First-principles data

compound; space group; lab value; method; remark; result
Si2ON2; Cmc21, #36; density 2.84 g/cm³ (sinoite, calculated density); DFT-r2SCAN; -; "ρ_calc 2.80 g/cm3; energy above the convex hull of competing phases -26 meV per atom; E_coh 6.18 eV/atom"
Sc2TcGe2; C2/m; -; DFT-r2SCAN; -; "ρ_calc 6.02 g/cm3; energy above the convex hull of competing phases 69 meV per atom; E_coh 5.11 eV/atom; DOS(E_F) 0.47 per eV per atom"
a-Si0.83Zn0.17O1.83; -; -; r²SCAN+rVV10; "a learned potential made the glass; the cells have voids"; density d 2.53 g/cm3
AlMo4N6; P-31m, #162; -; DFT-r2SCAN; -; "ρ_calc 7.44 g/cm3; E_coh 5.71 eV/atom"